First-principles data

rhombohedral Zr₂MgC (R3̄m, no. 166)
functional: GGA-PBEsol
min. optical phonon freq. at Γ (imag. as negative): 120.6 cm-1
phonon resistivity ρ_ph perpendicular to c at T = 300 K: 17.16 μΩ·cm
phonon contribution to the c-axis resistivity at 300 K: 29.46 μΩ·cm
electron-phonon coupling constant λ: 0.153
electronic mean free path ℓ at 300 K: 14.57 nm

orthorhombic ordered Cd₀.₂Zn₀.₈Se₀.₈Te₀.₂ (Imm2, no. 44), under 2 GPa
functional: MACE-MPA-0+D3(BJ) (machine-learned potential)
min. optical phonon freq. at Γ (imag. as negative): 16.97 cm-1

trigonal Zr₃SeTe₅ (P3m1, no. 156), ε_biax = -1.6% in the (0001) plane
functional: r²SCAN+D3(BJ)
min. optical phonon freq. at Γ (imag. as negative): 20.68 cm-1

rhombohedral CClN (R3m, no. 160)
functional: PET-MAD-S 1.6+D3(BJ) (machine-learned potential)
min. optical phonon freq. at Γ (imag. as negative): 122.3 cm-1